First-principles data

When Sr2PbO4 (space group Pbam) is calculated with r2SCAN meta-GGA, the electron mass (along c) is 0.34 m_e, the electron mass (along a) is 0.45 m_e and the electron mass (along b) is 0.46 m_e. We ran r²SCAN+U on scandium titanium vanadium oxide (ScTi2VO6) (space group P1) and found that its electron mass (at 17° from the normal to the ac plane) is 4.9 m_e, its electron mass (at 28° from a) is 5.4 m_e and its electron mass (at 17° from c) is 10 m_e. When ordered BaHf0.5Ti0.5S3 (space group R-3m) is calculated with r2SCAN meta-GGA, the electron mass (in the ab plane) is 0.34 m_e and the electron mass (along c) is 0.26 m_e. When Al3BC3 (space group P63cm) is calculated with r2SCAN meta-GGA, the electron mass (in the ab plane) is 0.67 m_e and the electron mass (along c) is 0.78 m_e. We ran r²SCAN+U on thallium gallium uranium chloride (TlGaUCl6) (space group P-31c) and found that its electron mass (along c) is 30 m_e. When Ca2 O2 Sb2 Se3 (space group C2/m) is calculated with r2SCAN meta-GGA, the electron mass (at 8° from the normal to the bc plane) is 0.17 m_e, the electron mass (along b) is 0.36 m_e and the electron mass (at 8° from c) is 2.0 m_e. When MgHgSn2P4 (space group I-4) is calculated with r²SCAN+rVV10, the electron mass (in the ab plane) is 0.098 m_e and the electron mass (along c) is 0.12 m_e. We ran r2SCAN meta-GGA on barium lutetium oxide (Ba4Lu6O13) (space group Iba2) and found that its electron mass (along c) is 0.45 m_e, its electron mass (along a) is 0.50 m_e and its electron mass (along b) is 0.64 m_e. We ran r2SCAN meta-GGA on Mg4P2O (space group I4/mmm) and found that its electron mass (in the ab plane) is 0.38 m_e and its electron mass (along c) is 0.29 m_e. When Ag2BiF6 (space group C2/m) is calculated with r2SCAN meta-GGA, the electron mass (along c) is 5.2 m_e and the electron mass (normal to the bc plane) is 9.1 m_e. We ran r2SCAN meta-GGA on Mn2Os(CN)6 (space group P-31m) and found that its electron mass (in the ab plane) is 1.2 m_e and its electron mass (along c) is 0.73 m_e. We ran r²SCAN+U on Zn2CoO4 (space group P4122) and found that its electron mass (in the ab plane) is 5.8 m_e and its electron mass (along c) is 47 m_e. When Mn3O4 (space group C2/m) is calculated with r²SCAN+U, the electron mass (at 18° from the normal to the bc plane) is 1.6 m_e, the electron mass (at 18° from c) is 1.9 m_e and the electron mass (along b) is 2.2 m_e. When dicalcium aluminate (space group Fmmm) is calculated with r2SCAN meta-GGA, the electron mass (along b) is 0.47 m_e, the electron mass (along a) is 0.50 m_e and the electron mass (along c) is 0.51 m_e. When aluminum tungsten oxide (AlWO4) (space group C2/m) is calculated with r²SCAN+U, the electron mass (at 18° from c) is 2.5 m_e, the electron mass (at 18° from the normal to the bc plane) is 4.6 m_e and the electron mass (along b) is 6.0 m_e. We ran r²SCAN+rVV10 on Cl8 H2 Rb1 V1 (space group P-1) and found that its electron mass (at 16° from b) is 5.0 m_e, its electron mass (at 18° from the normal to the bc plane) is 6.8 m_e and its electron mass (at 2° from the normal to the ab plane) is 18 m_e.